Ba2CuAs2 [Cmc2_1, no. 36] by PET-OMat-S (machine-learned potential) => bulk modulus B_0 34 GPa
Sr2MgAl [P4mm, no. 99] by HISS => bulk modulus B_0 22 GPa
Y2BC2 [I4/mmm, no. 139] by DFT (r2SCAN) => bulk modulus B_0 122 GPa
(NO)(PF6) [I2_13, no. 199] by r²SCAN+rVV10 => bulk modulus B_0 30 GPa
Mn2FeGa3 [C2/m] by DFT (r2SCAN) => bulk modulus B_0 112 GPa
LaYPdCu [Amm2, no. 38] by DFT (r2SCAN) => bulk modulus B_0 68 GPa
MnSnF6 [R-3, no. 148] by r²SCAN+U => bulk modulus B_0 16 GPa
NaBa4Ru3O12 [P63mc] by DFT (r2SCAN) => bulk modulus B_0 102 GPa